DFT-r2SCAN run on calcite-type TiBO3 in R-3c finished: conventional cell volume (hexagonal axes, Z = 6) = 282.0 Å³